{"compound": "Mo₃Al₂", "space_group": "#127", "method": "PET-OMat-S (machine-learned potential)", "conventional cell volume (10 atoms) [Å³]": 154.0, "volume per atom [Å³]": 15.40}
{"compound": "CuAs₂O₆", "space_group": "#2", "method": "PBEsol", "unit cell volume (9 atoms) [Å³]": 131.7}
{"compound": "wurtzite CdTe", "space_group": "P63mc", "method": "PET-MAD-S 1.6 (machine-learned potential)", "volume of the unit cell [Å³]": 140.9, "number of atoms in the cell": 4}
{"compound": "Mg3HgS3Se", "space_group": "Amm2", "method": "r2SCAN", "volume of the unit cell [Å³]": 388.4, "number of atoms in the cell": 16}
{"compound": "MgZr6O12", "space_group": "R-3", "method": "r²SCAN+rVV10", "unit cell volume (hexagonal axes, 57 atoms) [Å³]": 664.6}
{"compound": "palladium dioxide", "space_group": "#60", "method": "r2SCAN", "unit cell volume (12 atoms) [Å³]": 125.4}
{"compound": "LiMn2GaO6", "space_group": "P31c", "method": "r²SCAN+U", "volume of the conventional unit cell [Å³]": 186.8, "number of formula units Z": 2}
{"compound": "Zn2Si", "space_group": "Fm-3m", "method": "LDA", "volume of the unit cell (Z = 4) [Å³]": 191.3}
{"compound": "SrHfPt", "space_group": "P4/nmm", "method": "r2SCAN", "cell volume V (6 atoms) [Å³]": 162.9}
{"compound": "YZn3C2", "space_group": "P6/mmm", "method": "PET-OMat-S (machine-learned potential)", "unit-cell volume (6 atoms) [Å³]": 79.06, "volume per atom [Å³]": 13.18}
{"compound": "C12H16Cl4N2Pd", "space_group": "C2/m", "method": "r²SCAN+rVV10", "conventional cell volume (Z = 2) [Å³]": 784.7}
{"compound": "BaTmFe₄O₇", "space_group": "#4", "method": "r²SCAN+U", "volume of the conventional unit cell [Å³]": 355.7, "number of formula units Z": 2}
{"compound": "titanium ditelluride", "space_group": "#166", "method": "r²SCAN+rVV10", "unit cell volume (hexagonal axes) [Å³]": 254.3, "number of formula units Z": 3, "volume per atom [Å³]": 28.26}
{"compound": "tetragonal zirconium dioxide", "method": "MACE-MPA-0 (machine-learned potential)", "volume of the unit cell (6 atoms) [Å³]": 70.57, "volume per atom [Å³]": 11.76}
{"compound": "Co4HfNbSi4", "space_group": "Cmmm", "method": "PBE", "cell volume V (20 atoms) [Å³]": 263.6}
{"compound": "PbSnBr₄", "space_group": "#10", "method": "r²SCAN+rVV10", "unit cell volume (6 atoms) [Å³]": 206.6, "volume per atom [Å³]": 34.44}